Calculated properties

SrFe12B6 (R-3m)
functional: r2SCAN
Sr magnetic moment: -0.08 μ_B
B magnetic moment: -0.21 μ_B

K3NaPo2 (Ibam)
functional: r²SCAN+rVV10
E_f: -1.0 eV/atom

TaRu5Si4 (P4/mmm), (110) biaxial strain, ε = +0.75%
functional: HSE06
calculated band gap Eg: 0.0 eV

Tl2AgPaS4 (P2/m)
functional: r²SCAN+rVV10
Tl 6s electron count per atom (filled states): 1.8
mean energy of the filled thallium 6s states measured from the valence band edge: -4.70 eV
Tl 6p electron count per atom (filled states): 1.0
Ag 4d electron count per atom (filled states): 9.8
mean energy of the filled silver 4d states measured from the valence band edge: -3.28 eV
Pa 6d electron count per atom (filled states): 2.7